DFT results

Formula, Space group, Functional, Permittivity at 633 nm (ε1), Permittivity at 633 nm (ε2)
IrCuZn2, P4/mmm, r2SCAN, -0.23, 13
ScPd6Ge, Amm2, r2SCAN, -4.1, 21
Y₃InO, Ama2, r²SCAN+rVV10, -2.2, 14
Cu₂InTe₃, Imm2, r²SCAN+rVV10, 8.0, 3.1
AgMgSn₂Te₄, P2/m, r²SCAN+rVV10, 15, 20
Sc₃RuGa₃Ge₂, P6̄2m, r2SCAN, 12, 20
La₃Rh₇Pd₂, R3̄m, r2SCAN, -7.3, 26
Ca₂MgNi₄Ge₃, P4̄m2, r2SCAN, -8.2, 14
Ti₂AuZn, Pmmm, r2SCAN, -0.25, 15
Hf6Rh5Ir, Immm, r2SCAN, -5.5, 7.5
Yb3P2S8, P-3m1, r²SCAN+rVV10, 4.6, 1.8
NdCo₂B₂, I4/mmm, r2SCAN, 2.3, 18
LaAu₂InGa, P4/nmm, r2SCAN, -6.1, 19
ZrCuGa₅, P4/mmm, r2SCAN, -8.7, 28
YZr₂Zn₃, P4/mmm, r2SCAN, 6.6, 23
SrZn5, Cmcm, r2SCAN, 1.9, 25
CaInAs, P4/nmm, r²SCAN+rVV10, 4.6, 8.8
CuPdTe₃, P2₁/m, r²SCAN+rVV10, -11, 21
Ra₂ZnReO₆, Fm3̄m, r2SCAN, 5.1, 0.02
HoGa, Cmcm, r2SCAN, 2.5, 15
BaGaAl, C2, r2SCAN, 7.3, 17
Rb₄CePa₃O₁₂, Im3̄m, r2SCAN, 3.4, 0.27
CaLa₂Pt₉, R3̄m, r2SCAN, -4.7, 22
Hf₂ZrGa₄, I4/mmm, r2SCAN, 8.4, 21